First-principles data

According to PBEsol, Sc₄HfTiIn₆ (I4/mmm, tetragonal) (+2.25% biaxial strain in the (001) plane) (remark: doubtful: two programs disagree under PBEsol) has a DOS near E_F (about ±0.4 eV) of 0.803 states/eV per atom.

At the PBEsol level, Ta₃V₇Ge₆ (P6̄2m, hexagonal) shows a DOS near E_F (about ±0.4 eV) of 0.728 states/eV per atom.

At the HSE06 level, SrAu₃Si₂ (P1̄, triclinic) shows a DOS near E_F (about ±0.4 eV) of 0.317 states/eV per atom.

According to PBEsol, Ru₅Ir₂Si₂Ge₂ (P3m1, trigonal) has a DOS near E_F (about ±0.4 eV) of 0.875 states/eV per atom, a spin polarisation near the Fermi level of -4.47 % and a largest local spin magnetic moment μ_spin of 0.732 μB.

According to AM05, Ga₂Al₄N₅P (P3m1, trigonal) has a DOS near E_F (about ±0.4 eV) of 0.070 states/eV per atom.

At the r2SCAN level, CaNiCN (P4/nmm, tetragonal) shows a DOS near E_F (about ±0.4 eV) of 0.288 states/eV per atom.

At the r²SCAN+D3(BJ) level, AuPSe2 (P1) shows a DOS near E_F (about ±0.4 eV) of 0.169 states/eV per atom and a maximum phonon frequency at Γ (simulation cell) of 503.1 1/cm.

At the PBEsol level, ZrRhPdAg (Pmmm, orthorhombic) shows a DOS near E_F (about ±0.4 eV) of 0.323 states/eV per atom.

At the LDA level, HfPd₆Al (Amm2, orthorhombic) shows a DOS near E_F (about ±0.4 eV) of 0.512 states/eV per atom.

According to PBEsol, Sn substituting for Al in L21 TiMn₂Al (1 in 8) has a DOS near E_F (about ±0.4 eV) of 0.728 states/eV per atom, a spin polarisation near the Fermi level of -77.18 %, a total spin magnetic moment of the cell of 22.73 μB and a largest local spin magnetic moment μ_spin of 1.733 μB.

At the r²SCAN+SOC level, IrGe₄ (P3₁21, trigonal) (-1% uniaxial strain along [11-20]) shows a DOS near E_F (about ±0.4 eV) of 0.210 states/eV per atom.

At the r2SCAN level, Ru2CoCu4Al (R3m) shows a DOS near E_F (about ±0.4 eV) of 0.544 states/eV per atom, a spin polarisation near the Fermi level of -7.18 % and a largest local spin magnetic moment μ_spin of 2.108 μB.

According to PBEsol, Cu₃VSe₄ (Imm2, orthorhombic) has a DOS near E_F (about ±0.4 eV) of 0.439 states/eV per atom.

According to PBEsol, TaNb₂Si₃C₆ (P3m1, trigonal) (on the lattice of TaTi2Si3C6) has a DOS near E_F (about ±0.4 eV) of 0.298 states/eV per atom.

According to TM, Ti₄IrCu (P4/mmm, tetragonal) has a DOS near E_F (about ±0.4 eV) of 0.689 states/eV per atom.

According to MS1, Au substituting for Pt in LaPtPdIn (P6̄m2, hexagonal) (1 in 8) has a DOS near E_F (about ±0.4 eV) of 0.494 states/eV per atom.

At the r2SCAN level, ZrTiN₂ (P3̄m1, trigonal) shows a DOS near E_F (about ±0.4 eV) of 0.332 states/eV per atom.

At the r2SCAN level, Sc₈As₄S₃ (C2/m, monoclinic) shows a DOS near E_F (about ±0.4 eV) of 0.409 states/eV per atom.

According to AM05, a neutral Ir vacancy in Ta7Ir (Pm-3) (32-atom cell) has a DOS near E_F (about ±0.4 eV) of 0.977 states/eV per atom.

According to PBEsol, Ga5PNAs2Sb (Cm) has a DOS near E_F (about ±0.4 eV) of 0.081 states/eV per atom and a ΔE_mix vs. Cm Ga₅N₂As₂Sb and Cm Ga₅P₂As₂Sb of 0.936 meV/atom.

According to TM, the neutral H interstitial in Nb₁₀Ge₇ (P3̄1m, trigonal) (34-atom cell) has a DOS near E_F (about ±0.4 eV) of 0.507 states/eV per atom.

At the HSE06 level, Y5Ti3N8 (I4/mmm) (C2/m order with 58% unlike pairs) shows a DOS near E_F (about ±0.4 eV) of 0.216 states/eV per atom.

According to PBEsol, Nb substituting for Mo in MoNi2Si3 (R3m) (1 in 4) has a DOS near E_F (about ±0.4 eV) of 0.433 states/eV per atom.

According to r²SCAN+rVV10, GePbC2 (P3m1) (at 4 GPa) has a DOS near E_F (about ±0.4 eV) of 0.110 states/eV per atom.

According to AM05, Ba₂Sn₂S₅O (I4/mmm, tetragonal) (remark: doubtful) has a DOS near E_F (about ±0.4 eV) of 0.427 states/eV per atom.

According to LDA (VWN), Pt3Zn (Fmmm) has a DOS near E_F (about ±0.4 eV) of 0.984 states/eV per atom.

According to r2SCAN, Ge substituting for Al (site 2 of 7) in WAl₄ (Cm, monoclinic) (1 in 24) has a DOS near E_F (about ±0.4 eV) of 0.256 states/eV per atom.

At the HSE06 level, a neutral Ru monovacancy (next to 4 Pt and 8 Ru) in Ru₅Pt₃ (Cmm2, orthorhombic) (32-atom cell) shows a DOS near E_F (about ±0.4 eV) of 0.888 states/eV per atom.

According to r²SCAN-L, Ti₄AuSiN₂ (P6̄m2, hexagonal) has a DOS near E_F (about ±0.4 eV) of 0.530 states/eV per atom.

According to HSE06+D3(BJ), ZrSn3S6Te2 (P3m1) has a DOS near E_F (about ±0.4 eV) of 0.128 states/eV per atom.

At the optB88-vdW level, neutral antisite Ga on the S sublattice in BaCu₂GaS₄ (I4̄2m, tetragonal) (32-atom cell) shows a DOS near E_F (about ±0.4 eV) of 0.304 states/eV per atom.

At the rMS-RPBEl level, Au₂SnBi (Cm, monoclinic) (remark: doubtful) shows a DOS near E_F (about ±0.4 eV) of 0.381 states/eV per atom.